Within r²SCAN, Bi1 In4 Li1 S8 [R3m, rhombohedral] is found to have a nearest-neighbour Li–S distance of 2.47 Å, a nearest-neighbour In–S distance of 2.50 Å and a nearest-neighbour Bi–S distance of 2.71 Å.

Mo1 Pd1 V1 [P4/nmm, tetragonal] was studied in r²SCAN, where its nearest-neighbour V–Pd distance equals 2.58 Å and its nearest-neighbour V–Mo distance equals 2.68 Å.

C16H17NO2S [P-1] was studied in r²SCAN+rVV10, where its nearest-neighbour H–N distance equals 1.02 Å, its nearest-neighbour C–H distance equals 1.08 Å, its shortest C–C bond length equals 1.38 Å and its nearest-neighbour O–S distance equals 1.44 Å.

Ta3Nb2Al [Cmmm] was studied in r²SCAN, where its nearest-neighbour Ta–Nb distance equals 2.77 Å and its nearest-neighbour Ta–Al distance equals 2.84 Å.

Within r²SCAN, Ga4 In1 Mg1 [F4̄3m, cubic] is found to have a shortest Ga–Ga bond length of 2.75 Å, a nearest-neighbour In–Ga distance of 3.23 Å and a nearest-neighbour Mg–Ga distance of 3.23 Å.

Hf1 Se4 U1 [C2/m, monoclinic] was studied in r²SCAN+rVV10, where its nearest-neighbour Hf–Se distance equals 2.66 Å and its nearest-neighbour U–Se distance equals 2.81 Å.

Al2 Ni9 Ta1 [P4/mmm, tetragonal] was studied in r²SCAN, where its nearest-neighbour Ni–Al distance equals 2.47 Å, its shortest Ni–Ni bond length equals 2.49 Å and its nearest-neighbour Ta–Ni distance equals 2.53 Å.

Within r²SCAN, Bi2 Cl1 Lu1 O4 [P4/mmm, tetragonal] is found to have a nearest-neighbour Bi–O distance of 2.22 Å, a nearest-neighbour Lu–O distance of 2.34 Å and a nearest-neighbour Bi–Cl distance of 3.37 Å.

Within r²SCAN, N4 Ti1 Zr3 [Pm3̄m, cubic] is found to have a nearest-neighbour Ti–N distance of 2.26 Å and a nearest-neighbour Zr–N distance of 2.26 Å.

Within r²SCAN+rVV10, Te24 Ti13 [P1̄, triclinic] is found to have a nearest-neighbour Ti–Te distance of 2.73 Å.

Within r²SCAN+rVV10, C24H18Cl4Mn2N12 [P-1] is found to have a nearest-neighbour C–H distance of 1.08 Å, a nearest-neighbour C–N distance of 1.32 Å, a nearest-neighbour Mn–N distance of 2.23 Å and a nearest-neighbour Mn–Cl distance of 2.39 Å.

Within r²SCAN, Ca1 O3 Ti1 [Imma, orthorhombic] is found to have a nearest-neighbour Ti–O distance of 1.95 Å and a nearest-neighbour Ca–O distance of 2.32 Å.

Ni6GaAs [P4/mmm] was studied in r²SCAN, where its nearest-neighbour Ni–As distance equals 2.50 Å, its nearest-neighbour Ni–Ga distance equals 2.50 Å and its shortest Ni–Ni bond length equals 2.50 Å.

Within r²SCAN, Mg2ZrPd [Cmcm] is found to have a nearest-neighbour Mg–Pd distance of 2.72 Å and a nearest-neighbour Zr–Pd distance of 2.72 Å.

Within r²SCAN+U, F11 Fe1 Hf2 [Ibam, orthorhombic] is found to have a nearest-neighbour Fe–F distance of 1.90 Å and a nearest-neighbour Hf–F distance of 1.96 Å.

Co6 In1 La12 [Im3̄, cubic] was studied in r²SCAN, where its shortest Co–Co bond length equals 2.26 Å, its nearest-neighbour La–Co distance equals 2.80 Å and its nearest-neighbour La–In distance equals 3.72 Å.

Ag1 Ni1 S3 Sb1 [P2₁2₁2₁, orthorhombic] was studied in r²SCAN, where its nearest-neighbour Ni–S distance equals 2.19 Å, its nearest-neighbour Sb–S distance equals 2.47 Å and its nearest-neighbour Ag–S distance equals 2.49 Å.

Fe2 Ti13 [P1̄, triclinic] was studied in r²SCAN, where its nearest-neighbour Ti–Fe distance equals 2.33 Å and its shortest Ti–Ti bond length equals 2.64 Å.

Cs2AlF6 [Fm-3m] was studied in r²SCAN, where its nearest-neighbour Al–F distance equals 1.80 Å and its nearest-neighbour Cs–F distance equals 3.20 Å.

Within r²SCAN+rVV10, As1 La4 P1 Se2 [P2/m, monoclinic] is found to have a nearest-neighbour La–P distance of 2.98 Å, a nearest-neighbour La–As distance of 3.02 Å and a nearest-neighbour La–Se distance of 3.08 Å.

Within r²SCAN, BeAs2 [C2/c] is found to have a nearest-neighbour Be–As distance of 2.21 Å.

Within r²SCAN+rVV10, Cl2 O3 Si2 [R3̄, rhombohedral] is found to have a nearest-neighbour Si–O distance of 1.61 Å and a nearest-neighbour Si–Cl distance of 2.01 Å.

Within r²SCAN, Ge1 Hf2 Nb1 [P4/mmm, tetragonal] is found to have a nearest-neighbour Hf–Ge distance of 2.90 Å and a nearest-neighbour Hf–Nb distance of 2.94 Å.

Within r²SCAN+rVV10, Cs2TlBiCl6 [P21/c] is found to have a nearest-neighbour Bi–Cl distance of 2.71 Å, a nearest-neighbour Tl–Cl distance of 3.05 Å and a nearest-neighbour Cs–Cl distance of 3.46 Å.